Crystal, Symmetry, Case, Theory, Remark, Result
monoclinic Ru2Si, C2/m, -, DFT (r2SCAN), -, field gradient Vzz (Si) -3.92 ×10²¹ V/m²; field gradient's asymmetry (Si) 0.19
β-Al0.5Ga1.5O3/β-Al1.25Ga0.75O3 on β-Al1.25Ga0.75O3(010), -, -, a dielectric-dependent hybrid+SOC, this method failed a lab check: barrier for holes, hole barrier from the first layer into the second 0.153 eV
"a-Ga–Ge–Te–S (8 at.% Ga, 9 at.% Ge, 36.5 at.% Te and 46.5 at.% S)", -, -, r2SCAN+D3, a learned potential made the glass, formation energy -0.148 eV/atom
alpha-PbO, P4/nmm, "F on O's site, in the growth that favours it most", r2SCAN+rVV10 with HSE06 band edges, further charges may be stable, formation energy with Fermi level at valence band top (charge +1) -1.04 eV; formation energy with Fermi level at valence band top (charge 0) 0.83 eV
tetragonal Ni2CuAl, P4/mmm, -, DFT (r2SCAN), -, elastic constant (C11) 280 GPa; elastic constant (C12) 120 GPa; elastic constant (C13) 166 GPa; elastic constant (C33) 236 GPa; elastic constant (C44) 146 GPa; elastic constant (C66) 112 GPa
MoS2 on WS2, -, -, r2SCAN+rVV10 with HSE06 band edges, this method failed a lab check: barrier for holes, hole barrier from the lower sheet into the upper 0.386 eV
rhombohedral Sr3Gd4O9, R3, -, DFT (r2SCAN), -, "electrons per atom (filled shells, Gd 5d) 1.3; band centre from the valence band top (filled shells, Gd 5d) -2.01 eV; electrons per atom (filled shells, Gd 4f) 7.1; band centre from the valence band top (filled shells, Gd 4f) -1.98 eV; electrons per atom (filled shells, O 2p) 5.0; band centre from the valence band top (filled shells, O 2p) -1.43 eV"
trigonal BaMn2F6, P-31m, -, SCAN, -, net moment 1.11 μB per atom